Compound; Space group; Theory; Total spin moment [μB per formula unit]
cubic Ra2MgNpO6; Fm-3m; r²SCAN+U; 0.00
orthorhombic LaAuTe; Pnma; PBEsol; 0.00
rhombohedral KY2Th6Al14Te2; R-3m; r2SCAN; 0.00
rhombohedral Al3O3(PO4); R3m; r2SCAN; 0.00